Simulation summary

| crystal | space group | case | method | result |
|---|---|---|---|---|
| CeCu4Ga | Cmmm | (131) surface | DFT-r2SCAN | surface energy 1.3 J/m2 |
| Mg$_3$Pd$_7$As$_4$ | C2/m, monoclinic | - | DFT-r2SCAN | reflectance (450 nm) 47 %; reflectance (550 nm) 49 %; reflectance (633 nm) 57 %; reflectance (650 nm) 57 % |
| CsLiSeO$_4$ | F-43m, cubic | - | r²SCAN+rVV10 | energy of formation -1.6 eV/atom |
| CrIr3 | P63/mmc | - | DFT-r2SCAN | plasma frequency 6.32 eV; rms Fermi velocity 5.78 ×10⁵ m/s; resistivity times mean free path 7.49 ×10⁻¹⁶ Ω m²; lowest plasma frequency 5.99 eV; highest plasma frequency 6.95 eV; resistivity times mean free path along best axis 6.08 ×10⁻¹⁶ Ω m² |
| Y$_2$Ga$_3$Al | Cm, monoclinic | - | DFT-r2SCAN | shear modulus 57.0 GPa; Young's modulus 138 GPa; Poisson ratio 0.22; density 5.64 g/cm³; hydrostatic bulk modulus 80.4 GPa; universal anisotropy index 0.43 |
| Cs$_2$AgICl$_4$ | Imma, orthorhombic | - | r²SCAN+rVV10 | energy of formation -1.3 eV/atom |
| Na$_3$Rh$_3$TiS$_8$ | R-3m, rhombohedral | - | DFT-HSE06 | calculated band gap 1.8 eV |
| NaBa$_4$Ga$_2$B$_8$O$_{18}$Br$_3$ | P4$_2$nm, tetragonal | - | r²SCAN shifted to the HSE06 gap | refractive index at long wavelengths 1.72; electronic permittivity 2.96; refractive index at 589 nm 1.74; birefringence at long wavelengths 0.015; birefringence at 589 nm 0.016; Abbe number 52 |
| CdZn$_4$Te$_4$Se | Imm2, orthorhombic | Zn 2p3/2 XPS peak | DFT-HSE06 | binding energy from the valence band top 1018.64 eV |
| chalcopyrite InGaP$_2$ | I-42d, tetragonal | - | DFT-r2SCAN | mean longitudinal polar phonon 44 meV |
| YBiTeO$_6$ | P-31c, trigonal | electron carriers | HSE06 with spin–orbit coupling | highest power factor over relaxation time (300 K) 14 ×10¹⁰ W/(m K² s); highest power factor over relaxation time (600 K) 30 ×10¹⁰ W/(m K² s); highest power factor over relaxation time (900 K) 36 ×10¹⁰ W/(m K² s) |
| Ba2NpTaO6 | C2/m | - | r²SCAN shifted to the HSE06 gap | calculated onset above band gap 0.10 eV; onset of direct absorption at 10 per μm 1.78 eV; direct absorption at 589 nm 19 per μm; efficiency of an ideal solar cell 0.5 μm thick by direct absorption 27.3 % |
| K$_2$H$_2$Te | C2/c, monoclinic | - | evGW0@r²SCAN | calculated band gap 5.5 eV |
| CdInF$_5$ | C2/c, monoclinic | - | r²SCAN shifted to the HSE06 gap | onset of direct absorption at 1 per μm 6.26 eV; calculated onset above band gap 0.86 eV; onset of direct absorption at 10 per μm 7.11 eV; direct absorption at 589 nm 0.00 per μm; efficiency of an ideal solar cell 0.5 μm thick by direct absorption 0.0 % |
| V$_2$Mn$_3$Ga | P-3m1, trigonal | - | DFT-r2SCAN | bulk modulus 89 GPa |
| IrTe$_2$ | P-3m1, trigonal | - | r²SCAN+rVV10 | states at Fermi level with spin-orbit coupling 0.54 per eV per atom |
| AcMo(PO$_4$)$_2$ | P-3, trigonal | - | r²SCAN+U | field gradient Vzz (Ac) -15.6 ×10²¹ V/m²; field gradient's asymmetry (Ac) 0.00; field gradient Vzz (Mo) -4.73 ×10²¹ V/m²; field gradient's asymmetry (Mo) 0.00; quadrupole coupling size (Mo) 2.52 MHz; highest NQR line (Mo) 0.755 MHz |
| LiMnP$_2$S$_6$ | C2, monoclinic | - | r²SCAN+rVV10 | net moment 0.0 μB/atom |
| Ag$_4$Pd$_4$Au$_2$Po$_4$Te$_7$ | R-3m, rhombohedral | - | r²SCAN+rVV10 | bulk modulus 80 GPa |
| HfCr$_2$Al$_5$ | I4/mmm, tetragonal | - | DFT-r2SCAN | states at Fermi level with spin-orbit coupling 0.41 per eV per atom; cohesive energy with spin-orbit coupling 4.15 eV/atom |
| SiC | R-3m, rhombohedral | temperature: 900, bands: hse06, doping: 19 | r²SCAN's bands fitted to HSE06's (with spin-orbit coupling) | band gap of the bands used, in HSE06 with spin-orbit coupling, negative for an overlap 1.78 eV |
| ScHfN$_2$ | P6$_3$/mmc, hexagonal | - | DFT-PBEsol | density of states within about 0.2 eV of the Fermi level 0.277 states/eV per atom; shear modulus (Hill average) 159.4 GPa; Young's modulus (Hill average) 390.4 GPa; energy relative to the P4/mmm structure 80.05 meV/atom; Poisson's ratio (Hill average) 0.224; longitudinal speed of sound in a polycrystal 6.979 km/s |
| Zr3PdS | Cmcm | - | DFT-r2SCAN | nearest neighbours (Zr–S) 2.50 Å; nearest neighbours (Zr–Pd) 2.75 Å |
| MnFePt$_2$Ni$_4$ | P-4m2, tetragonal | 1:1 superlattice | DFT (LDA) | net moment 1.1 μB/atom |